Computed values

Calculations on PrNdTe (No. 139) with r²SCAN+rVV10 yield a volume of the conventional unit cell (Z = 4) of 363.5 Å³.
Calculations on silicon diselenide (No. 205) with rev-vdW-DF2 yield a volume of the conventional unit cell of 237.6 Å³ and a number of atoms in the cell of 12.
With PET-OMAD-S (machine-learned potential), we obtain for zinc-blende GaAs (F-43m) a volume of the conventional unit cell (Z = 4) of 181.7 Å³ and a volume per atom of 22.72 Å³.
With DFT (r2SCAN), we obtain for ZnMnAs (No. 129) a volume of the conventional unit cell of 108.4 Å³ and a number of atoms in the cell of 6.
With r²SCAN-L, we obtain for NaIF₆ (No. 148) a volume of the conventional unit cell (hexagonal axes, Z = 3) of 366.2 Å³.
With DFT-PBEsol, we obtain for Hg2STe (Fdd2) a volume of the conventional unit cell of 951.8 Å³ and a number of formula units Z of 8.
With DFT-PBEsol, we obtain for Mo₃B₄ (No. 71) a volume of the conventional unit cell of 132.8 Å³ and a number of formula units Z of 2.
With DFT (r2SCAN), we obtain for Ba₃V₄O₁₃ (No. 15) a volume of the conventional unit cell of 1350 Å³ and a number of formula units Z of 4.